## Cd4HgSeTe4 (Cm)
PET-MAD-S 1.6 (machine-learned potential) results
cell volume V: 679.9 Å³
number of formula units Z: 2
volume per atom: 33.99 Å³

## W4MoAl (P4/mmm)
r2SCAN+rVV10 results
cell volume V (6 atoms): 93.61 Å³

## α-strontium
DFT (LDA) results
cell volume V (4 atoms): 194.9 Å³

## Eu14Ga3As9P3 (R3)
PBE+U results
cell volume V (hexagonal axes): 2417 Å³
number of atoms in the cell: 87

## Cs3RbSe12 (P1)
DFT (r2SCAN) results
cell volume V: 571.9 Å³
number of formula units Z: 1
volume per atom: 35.74 Å³

## germanium disulphide-II
rSCAN results
cell volume V (Z = 4): 287.7 Å³

## ordered Ge0.8Si0.2 (C2/m)
PET-OMAD-S (machine-learned potential) results
cell volume V (20 atoms): 442.5 Å³

## MgMo2Se7 (P1)
r2SCAN+rVV10 results
cell volume V (Z = 2): 488.2 Å³

## YCo2 (Cmcm)
DFT-PBE results
cell volume V: 198.1 Å³
number of formula units Z: 4

## Sc2Mn17 (P1)
DFT (r2SCAN) results
cell volume V (Z = 1): 296.4 Å³

## InGa2AlSb2As2 (Cm)
DFT-PBE results
cell volume V: 452.5 Å³
number of formula units Z: 2
volume per atom: 28.28 Å³

## Ca2SnAsBr5 (P3m1)
r2SCAN+rVV10 results
cell volume V (Z = 1): 288.2 Å³
volume per atom: 32.02 Å³

## LuNbSe4 (P-6m2)
PBE+D3(BJ) results
cell volume V: 139.8 Å³
number of formula units Z: 1

## Mg2SSe (P4/mmm)
PET-MAD-S 1.6 (machine-learned potential) results
cell volume V: 76.43 Å³
number of formula units Z: 1

## Cs2CuAgCrTe4 (Cm)
HSE12s results
cell volume V: 574.7 Å³
number of atoms in the cell: 18

## ScTaO3F2 (Cc)
DFT (r2SCAN) results
cell volume V: 346.1 Å³
number of formula units Z: 4

## ScZrN2 (R-3m)
DFT (r2SCAN) results
cell volume V (hexagonal axes): 140.4 Å³
number of atoms in the cell: 12

## TaMo4 (Fmmm)
EAM (force field) results
cell volume V (Z = 4): 320.3 Å³
volume per atom: 16.01 Å³

## double perovskite Sr2AlTaO6 (Fm-3m)
OFR2 results
cell volume V (Z = 4): 471.1 Å³
volume per atom: 11.78 Å³

## NaBaHfSbO6 (P42/mmc)
hybrid DFT (HSE06) results
cell volume V: 531.6 Å³
number of atoms in the cell: 40
volume per atom: 13.29 Å³

## V4CrIr5 (P4/mmm)
DFT (r2SCAN) results
cell volume V: 136.6 Å³
number of formula units Z: 1
volume per atom: 13.66 Å³

## pentafluorophosphorane (P4/n)
rev-vdW-DF2 results
cell volume V: 153.5 Å³
number of atoms in the cell: 12

## Pd2RhSbTe2 (Pnma)
DFT (r2SCAN) results
cell volume V (Z = 4): 504.0 Å³
volume per atom: 21.00 Å³

## Cu2ZnSnSe2S2 (Fmm2)
r2SCAN+rVV10 results
cell volume V (Z = 4): 675.5 Å³

## TiPdSi2 (Pmn21)
PET-MAD-S 1.6 (machine-learned potential) results
cell volume V (8 atoms): 114.0 Å³
volume per atom: 14.25 Å³

## CuAu-type In0.5Ga0.5As
HSEsol results
cell volume V (4 atoms): 99.40 Å³

## La2Rh4GaAs3 (P-4m2)
DFT (r2SCAN) results
cell volume V: 185.3 Å³
number of atoms in the cell: 10

## ZrGa2Al (I4/mmm)
DFT (r2SCAN) results
cell volume V (Z = 4): 272.8 Å³

## Sr2Ca2SO3 (Imm2)
DFT-PBEsol results
cell volume V: 286.8 Å³
number of atoms in the cell: 16

## In4N2PAs (R3m)
HISS results
cell volume V (hexagonal axes, Z = 3): 488.7 Å³

## Sr3Ag4Al2 (C2/m)
DFT (r2SCAN) results
cell volume V: 469.3 Å³
number of atoms in the cell: 18

## TaMoN2 (Imm2)
DFT (r2SCAN) results
cell volume V (8 atoms): 83.80 Å³